DFT results

- Ag<sub>2</sub>Br<sub>3</sub> (R-3c): PBE conventional cell volume (hexagonal axes, 30 atoms) 817.8 Å³, volume per atom 27.26 Å³
- In<sub>5</sub>Ga<sub>3</sub>N<sub>8</sub> (Cm): PBEsol cell volume 442.9 Å³, number of atoms in the cell 32, volume per atom 13.84 Å³
- pyrite-type osmium diselenide: r²SCAN unit-cell volume (12 atoms) 213.4 Å³
- SnSi3O8 (Immm): PBEsol volume of the conventional unit cell 430.0 Å³, number of formula units Z 4
- Pt3Pd2Cu (P-3m1): PBEsol unit-cell volume (6 atoms) 85.78 Å³, volume per atom 14.30 Å³
- hematite (iron(III) oxide): r²SCAN unit-cell volume (hexagonal axes, Z = 6) 309.8 Å³
- CsLiCu<sub>2</sub>Br<sub>4</sub> (I222): PBEsol unit cell volume (16 atoms) 494.3 Å³
- LiMnAsO (Pmma): PBEsol unit cell volume (Z = 2) 109.3 Å³, volume per atom 13.67 Å³